Calculated properties

Calculations on tetragonal Ti2MnFeIr2Al2 [P-4m2] with DFT (r2SCAN) yield an average Bader charge of Ti of 1.43 e, an average Bader charge of Mn of 0.09 e, an average Bader charge of Fe of -0.54 e, an average Bader charge of Ir of -3.02 e and an average Bader charge of Al of 1.81 e. With r²SCAN+rVV10, we obtain for Ba6PdS5 [C2/m] an average Bader charge of Ba of 1.43 e, an average Bader charge of Pd of -1.27 e and an average Bader charge of S of -1.46 e. With DFT (r2SCAN), we obtain for tetragonal Y2Pd9In [P4/mmm] an average Bader charge of Y of 1.73 e, an average Bader charge of Pd of -0.48 e and an average Bader charge of In of 0.83 e. With DFT (r2SCAN), we obtain for monoclinic Mg4Ag4Ga3 [C2/m] an average Bader charge of Mg of 1.54 e, an average Bader charge of Ag of -0.91 e and an average Bader charge of Ga of -0.84 e. Calculations on Au2F5 [C2/c] with DFT (r2SCAN) yield an average Bader charge of Au of 1.39 e and an average Bader charge of F of -0.55 e. Calculations on orthorhombic La5SbSe4 [Immm] with r²SCAN+rVV10 yield an average Bader charge of La of 1.55 e, an average Bader charge of Sb of -1.70 e and an average Bader charge of Se of -1.52 e. Calculations on monoclinic RuSe2Br6 [C2/m] with r²SCAN+rVV10 yield an average Bader charge of Ru of 0.63 e, an average Bader charge of Se of 0.39 e and an average Bader charge of Br of -0.24 e. With DFT (r2SCAN), we obtain for rhombohedral Y4Pt2Zn [R-3m] an average Bader charge of Y of 1.60 e, an average Bader charge of Pt of -2.69 e and an average Bader charge of Zn of -1.00 e. Calculations on triclinic C9H6N6 [P-1] with r²SCAN+rVV10 yield an average Bader charge of C of 0.78 e, an average Bader charge of H of 0.14 e and an average Bader charge of N of -1.31 e. Calculations on hexagonal Sb2Si3O9 [P6_3/m] with r²SCAN+rVV10 yield an average Bader charge of Sb of 2.11 e, an average Bader charge of Si of 3.34 e and an average Bader charge of O of -1.58 e. With DFT (r2SCAN), we obtain for Sc14ZrAl [Amm2] an average Bader charge of Sc of 0.42 e, an average Bader charge of Zr of -2.75 e and an average Bader charge of Al of -2.32 e. Calculations on tetragonal Sr2NiGa7 [P-4m2] with DFT (r2SCAN) yield an average Bader charge of Sr of 1.36 e, an average Bader charge of Ni of -0.45 e and an average Bader charge of Ga of -0.32 e.